Simulation summary

orthorhombic NpAuRbS3 in Cmcm, no. 63 | r2SCAN+rVV10 | net spin moment: 0.50 μB/atom
monoclinic ordered CsHg0.5Cd0.5Br3 in P2_1/c, no. 14 | r2SCAN+rVV10 | energy above the hull (EAH): 21 meV/atom | energy of cohesion: 2.57 eV atom⁻¹ | theoretical density: 5.20 g/cc | formation energy with SOC: -1.316 eV atom⁻¹